SrAg5Cd [I-4m2] was studied in AM05, where its unit cell volume (14 atoms) equals 283.3 Å³ and its volume per atom equals 20.24 Å³.
FeLaZn₄ [P6₃/mmc] was studied in DFT (r2SCAN), where its volume of the unit cell (Z = 2) equals 210.4 Å³ and its volume per atom equals 17.53 Å³.